With DFT-r2SCAN, we obtain for SrPdAgSn2 (No. 119) a volume of the unit cell of 246.9 Å³ and a number of atoms in the cell of 10.
Calculations on Zr2Co2Li (No. 71) with DFT-r2SCAN yield a unit-cell volume of 155.9 Å³, a number of atoms in the cell of 10 and a volume per atom of 15.59 Å³.
With r2SCAN+U, we obtain for spinel Li2NiMn3O8 a unit cell volume (Z = 4) of 545.4 Å³.
With DFT-r2SCAN, we obtain for CsAgCl2 (I4/mcm) a unit cell volume of 540.3 Å³, a number of formula units Z of 4 and a volume per atom of 33.77 Å³.
Calculations on IrCo (No. 62) with DFT-PBEsol yield a unit cell volume (Z = 4) of 97.79 Å³.
Calculations on Ga5AlAsSb5 (No. 8) with SevenNet-0 (machine-learned potential) yield a unit cell volume of 696.2 Å³, a number of atoms in the cell of 24 and a volume per atom of 29.01 Å³.
With r2SCAN+rVV10, we obtain for CaIrNi (No. 74) a unit cell volume (12 atoms) of 194.0 Å³.
Calculations on vacancy-ordered double perovskite Cs2SnCl6 (Fm-3m) with TPSS yield a volume of the conventional unit cell of 1271 Å³, a number of formula units Z of 4 and a volume per atom of 35.31 Å³.
With DFT-r2SCAN, we obtain for Pd2AgSn4 (No. 166) a cell volume (hexagonal axes, Z = 3) of 463.3 Å³.
Calculations on Ce3Tl (Pm-3m) with DFT-r2SCAN yield a volume of the conventional unit cell of 118.1 Å³ and a number of atoms in the cell of 4.
Calculations on Sr2O5I (No. 5) with DFT-r2SCAN yield a cell volume V of 293.7 Å³ and a number of atoms in the cell of 16.
Calculations on KLi2Ba2H5Cl2 (No. 139) with DFT-r2SCAN yield a volume of the conventional unit cell of 438.2 Å³, a number of formula units Z of 2 and a volume per atom of 18.26 Å³.